Computed values

wurtzite AlSb
functional: r²SCAN and r²SCAN+rVV10
static εr: 11.3
lab value: AlSb (F-43m): static permittivity = 11 (300 K)

WMo2N6 (C222, orthorhombic)
functional: DFT (PBEsol)
remark: doubtful
static εr: 39.8